When β-white P is calculated with PET-MAD-S 1.6+D3(BJ) (machine-learned potential), the unit cell volume is 618.6 Å³ and the number of atoms in the cell is 24.
When CrMoNb2 (Immm) is calculated with r²SCAN, the volume of the unit cell is 127.0 Å³ and the number of atoms in the cell is 8.
When O5Ta2 (Pbam) is calculated with PET-OMat-S (machine-learned potential), the volume of the conventional unit cell (14 atoms) is 254.0 Å³.
We ran r2SCAN+rVV10 on Ba32Ga12O (P-1) and found that its cell volume V (45 atoms) is 1864 Å³ and its volume per atom is 41.42 Å³.
When Sr3Al2O6 (P21/c) is calculated with r2SCAN+rVV10, the cell volume V (44 atoms) is 724.2 Å³.
When SnNi3S4 (P-43m) is calculated with LDA, the unit cell volume (Z = 1) is 126.3 Å³.
We ran HSE06 on CsI3V (P6_3/mmc) (remark: not the ground state) and found that its volume of the unit cell is 415.5 Å³ and its number of formula units Z is 2.
When fluorite IrO2 (Fm-3m) is calculated with MACE-MPA-0 (machine-learned potential), the unit cell volume is 120.1 Å³, the number of atoms in the cell is 12 and the volume per atom is 10.01 Å³.
When O7Ra3Ti2 (I4/mmm) is calculated with r²SCAN, the volume of the conventional unit cell is 362.4 Å³ and the number of formula units Z is 2.
When PbZn6S7 (R3m) is calculated with PBEsol, the cell volume V (hexagonal axes, 42 atoms) is 874.6 Å³.
We ran r2SCAN+U on inverse spinel Fe2NiO4 (Imma) and found that its volume of the unit cell is 291.8 Å³ and its number of formula units Z is 4.
We ran r²SCAN on Sr3LaZn4 (P4/mmm) and found that its volume of the conventional unit cell is 227.9 Å³ and its number of formula units Z is 1.
When NiHfO3 (R-3) is calculated with r²SCAN, the volume of the unit cell (hexagonal axes, Z = 6) is 337.0 Å³ and the volume per atom is 11.23 Å³.
When O5PV (P4/n) is calculated with r²SCAN, the cell volume is 159.5 Å³, the number of atoms in the cell is 14 and the volume per atom is 11.39 Å³.
We ran HSE12s on PtRhVW (Pmmm) and found that its unit cell volume is 56.18 Å³, its number of formula units Z is 1 and its volume per atom is 14.05 Å³.
When α-B3BiO6 (C2) is calculated with r²SCAN, the cell volume V (Z = 2) is 227.4 Å³.